Calculated properties

## Co5Ni3 in Cmmm, +2.25% uniaxial strain along [100]
LDA results
D(E) averaged from about 0.2 eV below to about 0.2 eV above EF: 1.156 states/eV per atom
spin polarisation in the vicinity of the Fermi level: -71.51 %
largest atomic spin magnetic moment: 1.629 μ_B

## PtO in P42/mmc
r2SCAN+SOC results
remark: The undoped crystal's own electrons and holes change the coefficient by 10 μV/K or more up to 10²⁰ per cm³ at 300 K, up to 10²¹ at 600 K and up to 10²¹ at 900 K, and the second set's often at heavier doping and lower temperature too. Those values hang on the overlap, and on giving electrons and holes the same relaxation time. r2SCAN can close a real gap
undoped electrical conductivity over relaxation time at 300 K: 8.1 ×10¹⁸ per Ω m s
undoped electrical conductivity over relaxation time at 600 K: 15 ×10¹⁸ per Ω m s
undoped electrical conductivity over relaxation time at 900 K: 25 ×10¹⁸ per Ω m s

## Hf3PdPt12 in P4/mmm, tetragonal
r²SCAN results
ρλ along the worst axis: 37.7 ×10⁻¹⁶ Ω m²

## (010)-oriented Zn2MnTe3 surface in Cc, monoclinic, terminated by ZnMnTe2 over ZnMnTe2, from the bulk band edges
HSE06 results
conduction band minimum below the vacuum level: 3.17 eV

## LaAuO in P4/nmm, tetragonal
r²SCAN results
modulus of rigidity: 15.3 GPa
Young's modulus (Y): 43.3 GPa
lateral contraction ratio ν: 0.41
density ρ: 9.42 g cm⁻³
bulk modulus under hydrostatic loading: 79.5 GPa
universal anisotropy index (5G_V/GR + KV/KR − 6): 12

## AgBiIn4S8 in R3m, rhombohedral
HSE06 results
computed energy band gap: 0.69 eV

## Tl2Ac2HfS6 in C2/m, monoclinic
r2SCAN+rVV10 results
hole effective mass at 6° from the normal to the ab plane: 0.33 m0
hole effective mass along [010]: 0.77 m0
mh at 6° to [100]: 1.3 m0

## Cs3WF8 in I-42m, tetragonal
HSE06 results
computed energy band gap: 3.37 eV

## Sr3Rh2Zn2 in Pbcm, orthorhombic
r²SCAN results
rhodium electric field gradient (Vzz): -7.53 ×10²¹ V/m²
ηQ(Rh): 0.77

## W2C(101)–Cr(110) interface
r2SCAN+rVV10 results
separation work: 4.30 J/m^2
adhesion work (no more than twice the surface energy of the metal): 4.30 J/m^2
Young–Dupré contact angle: 68 degrees
interfacial separation: 1.38 Å

## CaLa7Bi7TeO32 in P2, monoclinic
r²SCAN results
energy above the lowest-energy combination of other phases: 40 meV per atom

## pyrochlore gadolinium ruthenate
r²SCAN results
mean atoms-in-molecules (AIM) basin volume for Gd: 13.9 Å^3
mean atoms-in-molecules (AIM) basin volume for Ru: 11.1 Å^3
mean atoms-in-molecules (AIM) basin volume for O: 12.0 Å^3

## Sb2OS2 (antimony oxysulfide) in Cmc2_1, orthorhombic
r2SCAN+rVV10 results
exfoliation energy per unit area: 27.9 meV/Å^2
E_exf per atom: 75 meV per atom
exfoliation energy of the unrelaxed monolayer: 34.6 meV/Å^2

## Y2Ag2SeS3 in Cm, monoclinic
r²SCAN results
maximum longitudinal piezoelectric coefficient e33*: 0.18 C/m2
maximum longitudinal piezoelectric strain coefficient: 1.8 pC/N
maximum shear piezoelectric coefficient d: 7.1 pC/N
magnitude of the hydrostatic piezoelectric coefficient dh: 0.5 pC/N
maximum longitudinal piezoelectric voltage coefficient g33*: 11.8 mV m/N
maximum thickness-mode electromechanical coupling coefficient k_t²: 0.2 %

## Nb2Ni2Pt in P4/mbm
r²SCAN results
ε2^inter(0.5 eV): 44
ε2^inter(0.75 eV): 36
ε2^inter(1 eV): 34
ε2^inter(1.25 eV): 30
ε2^inter(1.5 eV): 24
ε2^inter(2 eV): 22

## GaN (gallium nitride), interstitial Fe diffusion, wurtzite, q=+1, unpaired electrons: 3
CCSD(T) embedded in RPA+ results
remark: In earlier runs, with structures that HSE06 relaxed itself, its barrier was 0.96 eV, so r2SCAN's may not suit this or the later methods; The program warned of embedding_open_shell_cut; this method missed its lab check
diffusion barrier in the (0 0 1) plane: 0.84 eV

## Ga5As4Sb in I-4m2, (100) surface, 8.1 Å film
HSE06 results
conduction band minimum below the vacuum level: 3.73 eV

## CsAlW2O8 (cesium aluminum tungstate) in P-3m1, trigonal
r²SCAN results
electron DOS effective mass: 8.6 m0
effective density of states at the conduction band edge at 300 K: 6.3e+20 per cm³
energy separation to the next conduction band: 0.00 eV
hole mass: 3.5 m0
hole density-of-states effective mass: 6.3 m0
effective density of states for holes at T = 300 K: 4e+20 per cm³

## P3N5 (triphosphorus pentanitride) in Pnnm, orthorhombic
r²SCAN results
density ρ: 3.58 g cm⁻³
energy above the lowest-energy combination of other phases: 173 meV per atom
cohesive energy per atom: 4.51 eV atom⁻¹
experiment: P3N5 (γ, Imm2): density 3.65 g/cm³

## C9H5ClN2O2 in P-1, triclinic
r2SCAN+rVV10 results
formation energy: -0.12 eV atom⁻¹

## ordered BaSe0.25S0.75 in Cmmm, orthorhombic
r2SCAN+rVV10 results
formation energy: -2.43 eV atom⁻¹

## Zr6AlSn in P4/mmm
r²SCAN results
aluminum electric field gradient (Vzz): -0.38 ×10²¹ V/m²
ηQ(Al): 0.00
Al quadrupolar coupling constant CQ (absolute value): 1.36 MHz
highest nuclear quadrupole resonance frequency of aluminum: 0.409 MHz
tin electric field gradient (Vzz): -1.21 ×10²¹ V/m²
ηQ(Sn): 0.00

## Nb2Sn2Te5SSe2 in Cm, monoclinic
HSE06+D3(BJ) results
remark: doubtful: it includes the strain energy of another functional's geometry
excess enthalpy over a mechanical mixture of Pm NbSnS3Se and Pm NbSnTe3Se: 11.56 meV per atom

## Na6Be3(BO3)4 in R3c, rhombohedral
r²SCAN results
formation energy: -2.45 eV atom⁻¹